Simulation summary

formula	space group	functional	optical absorption per unit volume of a small spherical particle in water between 400 and 700 nm [μm²/μm³]	optical absorption per unit volume of a small spherical particle in water between 700 and 1350 nm [μm²/μm³]
Ce2Rh6H	Fm-3m, No. 225	DFT (r2SCAN)	12	3.9